Calculations on Fe2P (diiron phosphide) (P-62m) with RPBE yield a cell volume V of 102.1 Å³ and a number of formula units Z of 3. With DFT-r2SCAN, we obtain for orthorhombic strontium hafnate (Pnma) a unit cell volume (20 atoms) of 271.2 Å³.